Computed values

Sc3SeS2 (P-3m1, trigonal), spin-orbit: if heavy
functional: r2SCAN with the coupling to phonons
Sommerfeld constant from r2SCAN with any spin-orbit coupling correction included: 13.21 mJ/(mol K²)

LaMg3Rh (P21/m)
functional: r2SCAN with the coupling to phonons
Sommerfeld constant from r2SCAN with any spin-orbit coupling correction included: 7.31 mJ/(mol K²)